First-principles data

trigonal NaTlSiF₆ (space group No. 149) by r2SCAN => E above hull 29 meV atom⁻¹, cohesive energy per atom 4.54 eV per atom, D_calc 4.17 g/cc, formation enthalpy with spin-orbit coupling -3.057 eV per atom